1. praseodymium magnesium manganese oxide Pr4MgMn3O12 (space group P-1, #2): r²SCAN unit cell volume 234.4 Å³, number of formula units Z 1, volume per atom 11.72 Å³
2. gallium zirconium selenide GaZr4Se8 (space group R-3m, #166): r2SCAN+rVV10 unit cell volume (hexagonal axes, Z = 3) 1000 Å³
3. lithium tantalum vanadium oxide Li4TaVO6 (space group C2, #5): r2SCAN+U unit cell volume (Z = 2) 220.1 Å³
4. intermetallic NbW2Mo4 (space group Fmmm, #69): r²SCAN unit cell volume 447.8 Å³, number of formula units Z 4, volume per atom 15.99 Å³
5. FeSbTe (space group Pnma): HSE06 (remark: not the ground state; doubtful: it relaxed to a cell whose proportions differ from the given one's by over 8%) unit cell volume 362.4 Å³, number of atoms in the cell 12
6. intermetallic TaNi (space group P4/mmm, #123): HISS unit cell volume 27.73 Å³, number of atoms in the cell 2
7. hawleyite (CdS): PBEsol unit cell volume (Z = 4) 198.6 Å³
8. protactinium uranium antimonide PaU3Sb5 (space group P6_3/mcm, #193): r2SCAN+rVV10 unit cell volume (18 atoms) 487.6 Å³, volume per atom 27.09 Å³
9. titanium germanide TiGe (space group P4/mmm, #123): PBEsol unit cell volume 30.66 Å³, number of formula units Z 1
10. bismuth selenide BiSe2 (space group C2/m, #12): r2SCAN+rVV10 unit cell volume (Z = 8) 667.7 Å³
11. C15H10BrFO2S (space group P-1): r2SCAN+rVV10 unit cell volume 637.2 Å³, number of atoms in the cell 60
12. PbCdSn2Br8 (space group P2/m): r2SCAN+rVV10 unit cell volume 400.0 Å³, number of atoms in the cell 12
13. ordered AlTe0.5S0.5 (space group P4/mmm, #123): PET-OMAD-S (machine-learned potential) unit cell volume 83.41 Å³, number of atoms in the cell 4
14. intermetallic BaPdAlIn (space group R3m, #160): PET-MAD-S 1.6 (machine-learned potential) unit cell volume (hexagonal axes, 12 atoms) 324.7 Å³, volume per atom 27.05 Å³
15. heazlewoodite (Ni3S2): PBE unit cell volume (hexagonal axes, 15 atoms) 202.4 Å³
16. LiScTeSe (space group R3m, #160): PET-OMat-S+D3(BJ) (machine-learned potential) unit cell volume (hexagonal axes, 12 atoms) 330.3 Å³, volume per atom 27.53 Å³